Simulation summary

AlCuY [C2/m] | vdW-DF2 | calculated band gap 0.00 eV
InTlSe$_{2}$ [R3m], temperature: 300, bands: hse06, carriers: electrons, doping: 19 | perturbation theory (r2SCAN) | electronic permittivity, as AMSET was given it 10.6
Bi$_{3}$Au$_{4}$Ca$_{4}$As [Imm2] | r²SCAN | density of states within about 0.4 eV of the Fermi level 0.169 states/eV per atom
hcp Mg | r²SCAN | density 1.80 g/cm³ | energy above competing phases -2 meV/atom | cohesive energy 1.71 eV/atom | states at Fermi level 0.36 per eV per atom [measured: density = 1.74 g/cm³ (HCP, 298 K), cohesive energy = 1.52 eV per atom (sublimation energy)]
Ag$_{3}$Au [Pmm2] | GGA-PBEsol | formation energy -0.03 eV/atom
Be$_{5}$Te$_{3}$Se$_{2}$ [I$\bar{4}$m2] | r²SCAN | strongest infrared line 479 cm-1 | strongest infrared line's intensity 1775 km/mol | total infrared intensity 4234 km/mol | highest polar longitudinal frequency 553 cm-1
MnCr(PO4)2 [P21/m] | r2SCAN+U | elastic constant (C11) 152 GPa | elastic constant (C12) 25.2 GPa | elastic constant (C13) 51.2 GPa | elastic constant (C22) 180 GPa | elastic constant (C23) 6.4 GPa | elastic constant (C33) 177 GPa
BaHI$_{3}$O$_{9}$ [P2$_{1}$/c], hydrogen self-interstitial, in equilibrium with the phases into which the crystal would decompose | r2SCAN with HSE06 band edges | formation energy with Fermi level in mid gap 1.02 eV
B$_{4}$NP$_{2}$As [P3m1], at 10 GPa | HSE | calculated smallest direct gap 0.708 eV
IrBrCl$_{6}$ [C2/c] | r2SCAN+rVV10 shifted to the HSE06 gap | refractive index at 589 nm (along a) 1.82 | refractive index at 589 nm (along b) 2.09 | refractive index at 589 nm (perpendicular to the ab plane) 2.32
Zr$_{4}$Se [P2/c] | r²SCAN | shear modulus 42 GPa | Young's modulus 109 GPa
cubic diamond (C), carbon–germanium complex ($\mathrm{C_{i}}$–$\mathrm{Ge_{C}}$) | r²SCAN | transition level above valence band (+1/0) 0.47 eV | transition level above valence band (0/-1) 2.58 eV